Computed values

At the DFT-r2SCAN level, monoclinic CoPtGe<sub>2</sub> (P2<sub>1</sub>/m) shows a cell volume (8 atoms) of 116.7 Å³.

According to r²SCAN+D3(BJ)-ATM, monoclinic GaBAl<sub>4</sub>N<sub>6</sub> (Cm) has a cell volume of 232.3 Å³, a number of atoms in the cell of 24 and a volume per atom of 9.678 Å³.

According to DFT-r2SCAN, monoclinic Ga<sub>2</sub>Se<sub>3</sub> has a cell volume of 505.0 Å³ and a number of formula units Z of 4.

According to DFT-PBEsol, CdZn2S3 (Imm2) has a cell volume of 250.5 Å³ and a number of formula units Z of 2.

At the DFT-r2SCAN level, MnIr2Ge (Fm-3m) shows a cell volume (Z = 4) of 225.5 Å³.

At the r²SCAN+rVV10 level, rhombohedral Mg<sub>3</sub>In<sub>2</sub>Se<sub>6</sub> (R3) shows a cell volume (hexagonal axes) of 913.4 Å³ and a number of formula units Z of 3.

At the HSE06+D3 level, cubic KTaO<sub>3</sub> (Pm-3m) shows a cell volume of 62.10 Å³, a number of formula units Z of 1 and a volume per atom of 12.42 Å³.

According to DFT-r2SCAN, tetragonal CsMgAs (P4/nmm) has a cell volume of 186.5 Å³ and a number of atoms in the cell of 6.

At the WC level, orthorhombic Hf<sub>3</sub>InN (Pmmm) shows a cell volume of 88.37 Å³, a number of atoms in the cell of 5 and a volume per atom of 17.67 Å³.

At the MACE-MPA-0 (machine-learned potential) level, triclinic HfZr<sub>3</sub>O<sub>8</sub> (P1) shows a cell volume of 140.2 Å³ and a number of formula units Z of 1.

At the PET-OMat-S+D3(BJ) (machine-learned potential) level, famatinite-type In<sub>3</sub>GaAs<sub>4</sub> shows a cell volume of 433.5 Å³ and a number of atoms in the cell of 16.

According to GFN1-xTB (tight binding), 3R-WS<sub>2</sub> has a cell volume (hexagonal axes, Z = 3) of 152.5 Å³.

According to DFT-PBEsol, bixbyite Ga<sub>2</sub>O<sub>3</sub> has a cell volume of 801.4 Å³ and a number of formula units Z of 16.

At the vdW-DF-cx level, tetragonal LiVN<sub>2</sub> (I-42d) shows a cell volume (16 atoms) of 182.2 Å³ and a volume per atom of 11.39 Å³.

According to r²SCAN+rVV10, rhombohedral MgCdTeSe (R3m) has a cell volume (hexagonal axes) of 364.6 Å³, a number of atoms in the cell of 12 and a volume per atom of 30.38 Å³.

At the optB86b-vdW level, Bh CoPt shows a cell volume (Z = 1) of 26.72 Å³ and a volume per atom of 13.36 Å³.

At the DFT-HSE06 level, cubic Sr<sub>2</sub>RuBO<sub>6</sub> (Fm-3m) (remark: not the ground state) shows a cell volume (40 atoms) of 408.8 Å³.

According to DFT-r2SCAN, trigonal Cs<sub>3</sub>K(NO<sub>3</sub>)<sub>2</sub> (P-3m1) has a cell volume of 244.0 Å³, a number of formula units Z of 1 and a volume per atom of 20.33 Å³.

According to HISS, cubic MgMo<sub>2</sub>O<sub>4</sub> (Fd-3m) has a cell volume of 615.3 Å³, a number of formula units Z of 8 and a volume per atom of 10.99 Å³.

At the DFT-PBEsol level, A15 Cr3Rh (Pm-3n) shows a cell volume (8 atoms) of 95.51 Å³.

According to DFT-HSE06, rhombohedral NaF (R3m) has a cell volume (hexagonal axes, 12 atoms) of 151.0 Å³.

At the DFT-r2SCAN level, scheelite-type BaMoO<sub>4</sub> (I4<sub>1</sub>/a) shows a cell volume (24 atoms) of 402.2 Å³ and a volume per atom of 16.76 Å³.

According to r²SCAN+D4, tetragonal AgIn<sub>3</sub>As<sub>2</sub>Se<sub>2</sub> (P-4m2) has a cell volume of 224.0 Å³ and a number of formula units Z of 1.

At the GFN1-xTB (tight binding) level, tetragonal W<sub>14</sub>TaMo (I-42m) shows a cell volume (32 atoms) of 558.5 Å³ and a volume per atom of 17.45 Å³.